[r2SCAN meta-GGA] SrVO2(PO4) (space group P2_1/c): formation energy per atom = -2.82 eV/atom
[r2SCAN with HSE06 band edges] delafossite YCuO2 (space group R-3m), Cl on O's site, in the growth that favours it most (remark: further charges may be stable): E_form (EF at midgap) = 2.42 eV
[r2SCAN+rVV10] K3OAt (space group Pm-3m): shortest K–O bond length = 2.65 Å, shortest K–At bond length = 3.75 Å
[r2SCAN meta-GGA] Ca4MgSi2N6 (space group Fddd): effective hole mass parallel to a = 0.60 m₀, hole eff. mass (c direction) = 5.0 m₀, effective hole mass parallel to b = 22 m₀
[r2SCAN meta-GGA] PtTe on AlGaN2(0001): interface energy E_int = 0.93 J/m^2
[r2SCAN+rVV10] KHfPS5 (space group C2/m): mean atomic volume = 25.7 Å³/atom
[r2SCAN+rVV10] BaAgPS4 (space group I-4): energy separation between the two highest valence bands = 0.36 eV
[r2SCAN+rVV10 and r2SCAN] KAs4O6I (space group P6/mmm): average LO phonon energy = 37 meV
[r2SCAN+rVV10] Ag2BeSnSe4 (space group I-42m), at 300 K: phonon thermal conductivity in the a direction inside one 100 nm grain = 0.89 W/(m K), κL ∥ b (within one 100 nm grain) = 0.89 W/(m K), c-axis κph within one 100 nm crystallite = 0.53 W/(m K)
[HSE06 hybrid DFT] Cs2CoP4O12 (space group P2_1/c): theoretical energy gap = 5.06 eV
[r2SCAN with HSE06 band edges] YInO3 (space group P63cm), Mn on In's site (remark: further charges may be stable): E(0/-) - E_VBM = 3.35 eV
[r2SCAN+rVV10] C6H18O6OsP3S6 (space group C2/c): size of the spin moment per osmium atom with spin-orbit interaction included = 0.55 μ_B, net μ_spin (SOC) = 0.95 μB per formula unit
[r2SCAN meta-GGA] CaLaNiZn (space group Amm2): C44 = 21.0 GPa, C55 = 21.3 GPa, C66 = 23.1 GPa
[GGA-PBEsol] InGa4As2Sb3 (space group Imm2), -1% biaxial strain in the (001) plane: E_strain = 1.491 meV/atom, average in-plane stress (tensile positive) = -0.889 GPa
[GGA-PBE] rock-salt EuS: formation energy per atom = -2.18 eV/atom; vs lab value: formation enthalpy -106.7 kcal/mol, or -2.313 eV/atom (298 K)
[r2SCAN meta-GGA] Rb2I2BrCl (space group Cm), +2.25% shear strain between [001] and [010] (remark: without LO-TO splitting): maximum zone-center phonon frequency (no LO-TO splitting) = 183 cm-1
[r2SCAN meta-GGA] Sn2Si4C3Ge3 (space group Pmm2), +2% biaxial strain in the (010) plane, other dimensions held: mean distance to the closest neighbouring atom = 2.138 Å, distance from tin to the closest atom in its first coordination shell = 2.261 Å, distance from tin to the furthest atom in its first coordination sphere = 2.298 Å
[a dielectric-dependent hybrid with spin–orbit coupling] YAl0.25In0.75O3/KNbO3 on SrTiO3(001) (remark: this method failed a lab check: barrier for electrons): conduction-band edge of KNbO3 above that of YAl0.25In0.75O3 = -2.613 eV
[MACE-MPA-0 (machine-learned potential)] MgAu2O4 (space group I41/a): mean atomic volume = 12.5 Å³/atom
[r2SCAN meta-GGA] Li2CuW2O8 (space group P-1): root-mean-square displacement of Li along one axis at 0 K = 0.085 Å, root-mean-square displacement of Cu along one axis at 0 K = 0.043 Å, root-mean-square displacement of W along one axis at 0 K = 0.028 Å, root-mean-square displacement of O along one axis at 0 K = 0.055 Å
[HSE06 hybrid DFT] Pd2Cl5F3 (space group Cm): theoretical direct band gap = 1.276 eV
[r2SCAN meta-GGA] Sc3CuAl3Sn2 (space group P-62m): ⟨V_Bader⟩(Sc) = 12.4 Å3, ⟨V_Bader⟩(Cu) = 24.0 Å3, ⟨V_Bader⟩(Al) = 14.4 Å3, ⟨V_Bader⟩(Sn) = 34.8 Å3
[HSE06 hybrid DFT] La2Ir3CuGa4 (space group P-4m2), -2% biaxial strain in the (110) plane: theoretical energy gap = 0.00 eV
[HSE06 hybrid DFT] CaThNb2O8 (space group C2): mean atomic volume = 13.0 Å³/atom